MoS₂ (0001) (R3m) on InF₃ (01-12) (R-3c)
functional: r2SCAN+rVV10 with HSE06 band edges
valence offset (film less substrate): 4.76 eV
conduction offset (film less substrate): -0.27 eV

LiMg2Pt5 in I4/mmm
functional: DFT-r2SCAN
colour CIELAB (L*): 80
colour CIELAB (a*): -1
colour CIELAB (b*): 0.00
colour CIELAB (C*): 1

Mn(SO₄)(SeO₃) in P-3
functional: r2SCAN+rVV10
computed band gap: 1.7 eV

Cu2SiSe3 in Cc, temperature: 300, mass of: Si, mass: 72.6
functional: Boltzmann equation in the hybrid HSE06, with Si's mass set to 72.6
share of the lattice thermal conductivity that is tunnelling between modes at 300 K by the Boltzmann equation in HSE06, with one element's mass changed: 8.62 %
share of the heat-carrying phonons' scattering that is by four-phonon collisions at 300 K by the Boltzmann equation in HSE06, with one element's mass changed: 15.0 %
free path beyond which half of the heat is carried at 300 K by the Boltzmann equation in HSE06, with one element's mass changed: 69.4 nm
lattice thermal conductivity along a at 300 K by the Boltzmann equation in HSE06, with one element's mass changed: 1.99 W/(m K)
lattice thermal conductivity along b at 300 K by the Boltzmann equation in HSE06, with one element's mass changed: 1.96 W/(m K)
lattice thermal conductivity along c at 300 K by the Boltzmann equation in HSE06, with one element's mass changed: 2.21 W/(m K)